La3Cu7Si4 (C2/m) by r²SCAN → distance to the convex hull 126 meV atom⁻¹, cohesive energy E_c 4.51 eV/atom, density of states at the Fermi energy 0.36 per eV per atom, γ_band 11.8 mJ/(mol K²), density 6.66 g/cm³